| crystal | symmetry | method | result |
|---|---|---|---|
| InAsSe | Pnma | r2SCAN+rVV10 | unit cell volume 321.4 Å³; number of atoms in the cell 12 |
| Sc-Cu-Zn compound Sc2Cu2Zn | Immm | GGA-PBEsol | unit cell volume (Z = 2) 163.1 Å³; volume per atom 16.31 Å³ |
| indium gallium sulfide (InGaS2) | I4/mcm | r²SCAN | unit cell volume 375.7 Å³; number of formula units Z 4; volume per atom 23.48 Å³ |
| Mg-Pd-Zn compound Mg2Pd5Zn5 | C2/m | r²SCAN | unit cell volume (24 atoms) 354.5 Å³; volume per atom 14.77 Å³ |
| CuAlC2O6 | R-3 | BLYP | unit cell volume (hexagonal axes) 296.5 Å³; number of formula units Z 3 |
| gallium bismuth bromide (Ga2BiBr) | P-6m2 | optB88-vdW | unit cell volume (Z = 2) 257.1 Å³ |
| Y-Ag-Au-In compound Y3AgAuIn | I4/mmm | SevenNet-0 (machine-learned potential) | unit cell volume 597.7 Å³; number of atoms in the cell 24 |
| scandium gold silicide (ScAu2Si2) | I4/mmm | optPBE-vdW | unit cell volume 181.5 Å³; number of atoms in the cell 10; volume per atom 18.15 Å³ |
| hexagonal diamond Si | P63/mmc | PBE0-1/3+SOC | unit cell volume (4 atoms) 79.90 Å³; volume per atom 19.98 Å³ |
| Ca2Mo3O8 | P-1 | r2SCAN+U | unit cell volume (13 atoms) 174.6 Å³ |
| Pu-In compound PuIn | P4/mmm | PET-OMat-S (machine-learned potential) | unit cell volume (Z = 1) 50.89 Å³ |
| ScSb2O4Cl | P4/mmm | SCAN+rVV10 | unit cell volume 115.5 Å³; number of formula units Z 1 |
| U4BC4 | I4/mmm | r²SCAN | unit cell volume (18 atoms) 257.4 Å³ |
| zirconium tin nitride (ZrSn5N8) | R-3m | AM05 | unit cell volume (hexagonal axes, Z = 3) 559.6 Å³ |
| KCaHfSbO6 | F-43m | r²SCAN | unit cell volume 520.0 Å³; number of atoms in the cell 40; volume per atom 13.00 Å³ |
| RbLi2Br3 | Cmc21 | r2SCAN+rVV10 | unit cell volume 728.2 Å³; number of formula units Z 4; volume per atom 30.34 Å³ |